First-principles data

tetragonal YTaRu2 (P4/mmm, #123)
functional: r²SCAN
Y 4d PDOS per atom integrated over occupied states: 2.1
centre of gravity of the occupied Y 4d states with respect to the Fermi energy: -2.57 eV
Ta 5d PDOS per atom integrated over occupied states: 3.7
centre of gravity of the occupied Ta 5d states with respect to the Fermi energy: -3.54 eV
Ru 4d PDOS per atom integrated over occupied states: 7.4
centre of gravity of the occupied Ru 4d states with respect to the Fermi energy: -2.85 eV

YAgTeSe (P21)
functional: r2SCAN+rVV10
Vzz(Se): 9.63 ×10²¹ V/m²
η of the EFG at Se: 0.60

orthorhombic Sc5Cu2Al4 (Pbam, #55)
functional: r²SCAN
ħω_p: 2.69 eV
Fermi velocity vF (rms): 2.91 ×10⁵ m/s
figure of merit ρ0λ: 23.8 ×10⁻¹⁶ Ω m²
ωp,min: 1.37 eV
maximum plasma frequency: 3.67 eV
product of resistivity and electron mean free path along the most favourable axis: 14.2 ×10⁻¹⁶ Ω m²

tetragonal Co5Li (P4/mmm, #123)
functional: r²SCAN
mean density of states in a window of roughly ±0.2 eV centred on EF: 0.607 states/eV per atom
spin polarisation near the Fermi level: -59.37 %
largest on-site spin moment: 1.921 Bohr magnetons

a-Se51Ge38Sb11
functional: r2SCAN+rVV10
remark: a learned potential made the glass
density: 4.868 g/cm³
Young's modulus E: 26.372 GPa
average CN: 2.883
average bond length: 2.517 angstrom
energy of formation ΔEf: -0.126 eV/atom

La2Mg3 (P4/mmm)
functional: r²SCAN
La 5d contribution to N(EF) in states per eV per La atom: 1.14
La 4f contribution to N(EF) in states per eV per La atom: 0.099

Ba2Mg3Al (R-3m)
functional: r²SCAN
Ba 5p PDOS per atom integrated over occupied states: 6.0
centre of gravity of the occupied Ba 5p states with respect to the Fermi energy: -13.98 eV
Al 3p PDOS per atom integrated over occupied states: 3.3
centre of gravity of the occupied Al 3p states with respect to the Fermi energy: -1.41 eV

CsRbGeS3 (C2/m)
functional: r2SCAN+rVV10
energy spacing of the two uppermost valence bands: 0.00 eV

hexagonal ordered Mg0.5Zn1.5Cu (P6/mmm, #191)
functional: GGA-PBEsol
mean density of states in a window of roughly ±0.2 eV centred on EF: 0.271 states/eV per atom
Drude plasma energy ħω_p averaged over directions: 6.765 eV
in-plane Drude plasma frequency: 6.115 eV
Drude ħω_p (c-axis component): 7.905 eV
(ρλ)_avg over directions: 11.09 10⁻¹⁶ Ω m²
resistivity–mean free path product in the basal plane: 12.91 10⁻¹⁶ Ω m²

triclinic SrCaYBiO6 (P-1, #2)
functional: r²SCAN
max. polar LO freq.: 665 cm^-1

trigonal W2C (ditungsten carbide) (P-31m, #162)
functional: r²SCAN
W-projected mean phonon frequency: 139 cm^-1
C-projected mean phonon frequency: 656 cm^-1

tetragonal K2NaOI (P4/mmm, #123)
functional: r2SCAN+rVV10 shifted to the HSE06 gap
static refractive index n(0): 1.76
ion-clamped dielectric constant: 3.09
n at 589 nm: 1.82
birefringence in the long-wavelength limit: 0.016
birefringence at 589 nm: 0.020
absorption threshold for vertical transitions at α = 1 μm⁻¹: 2.63 eV

monoclinic ordered Si0.25Ge0.75O2 (P2/m, #10)
functional: r²SCAN
lowest zone-center optical phonon frequency (negative if imaginary): 170.9 cm^-1
lattice thermal conductivity (κxx + κyy + κzz)/3 at 300 K: 38.51 W/m·K
average κL at 300 K (isotopically pure): 40.43 W/m·K

chalcopyrite-type CuPN2
functional: TASK
hole conductivity effective mass (directional harmonic mean): 2.264 m_0

In2GaSb3 (P3m1)
functional: r2SCAN+SOC
calculated bandgap energy: 0.00 eV

a-SiO2-CaO-La2O3 (molar ratio 67.4:22.1:10.5)
functional: r2SCAN+rVV10
remark: a learned potential made the glass; this method failed its lab check; its conductivities tend to be low
vibrational thermal conductivity at 100 K in the Allen–Feldman model: 0.382 W/m·K
vibrational thermal conductivity at 150 K in the Allen–Feldman model: 0.511 W/m·K
vibrational thermal conductivity at 200 K in the Allen–Feldman model: 0.597 W/m·K
vibrational thermal conductivity at 250 K in the Allen–Feldman model: 0.657 W/m·K
vibrational thermal conductivity at 400 K in the Allen–Feldman model: 0.762 W/m·K
vibrational thermal conductivity at 500 K in the Allen–Feldman model: 0.799 W/m·K